cubic Ti3Pt in Pm-3n, point defect Be_Pt, 1/8 substitution by SOGGA => substitution energy 2.7 eV
triclinic AuSe6Br2 in P-1, point defect I_Br, 1/6 substitution by PET-OMAD-S (machine-learned potential) (remark: doubtful: it includes the strain energy of another functional's geometry) => substitution energy 0.1 eV
monoclinic NaPb2O6I in P2_1/c, point defect Cl_O (site 1 of 3), 1/24 substitution by PBEsol => substitution energy 1.7 eV
trigonal HgSbAs in P3m1, point defect Si_Sb, 1/9 substitution by PBEsol => substitution energy 0.2 eV
triclinic Ga2AlPSb2 in P1, point defect As_P (next to 3 Al and 1 Ga), 1/6 substitution by LDA (remark: doubtful: it includes the strain energy of another functional's geometry) => substitution energy 0.1 eV
monoclinic Na4MgSi2Se6 in C2, point defect P_Si, 1/4 substitution by PET-OMat-S+D3(BJ) (machine-learned potential) => substitution energy 1.5 eV
trigonal YSc3In2N6 in P3m1, point defect O_N (site 1 of 6), 1/24 substitution by N12 (remark: doubtful: it includes the strain energy of another functional's geometry) => substitution energy -3.3 eV
trigonal NbMoSi2C4 in P3m1, point defect In_Mo, 1/4 substitution by MS-PBEl (remark: doubtful: it includes the strain energy of another functional's geometry) => substitution energy 0.6 eV
trigonal Cu2Al3 in P-3m1, point defect Zr_Al (6-fold site), 1/27 substitution by OFR2 (remark: doubtful: it includes the strain energy of another functional's geometry) => substitution energy 1.0 eV
rhombohedral Ni2GaGeO6 in R3, point defect Fe_Ga, 1/4 substitution by PBEsol => substitution energy 1.9 eV
reidite (ZrSiO4) in I41/a, As substituting for O, 1 in 16 by SevenNet-l3i5 (machine-learned potential) => substitution energy 8.5 eV